r2SCAN+rVV10 gives NaGeVSe3 in P21/m a mean Bader basin volume V_Bader of Na of 9.5 Å³, a mean Bader basin volume V_Bader of Ge of 20.3 Å³, a mean Bader basin volume V_Bader of V of 10.7 Å³ and a mean Bader basin volume V_Bader of Se of 32.0 Å³.
r2SCAN gives orthorhombic La6PdAg2 in Amm2 a V_zz(Pd) of 11.7 ×10²¹ V/m², a η_Q(Pd) of 0.22, a magnitude of e²qQ/h at the Pd site of 187 MHz, a maximum palladium nuclear quadrupole resonance (NQR) frequency of 55.7 MHz, a V_zz(Ag) of -5.41 ×10²¹ V/m² and a η_Q(Ag) of 0.97.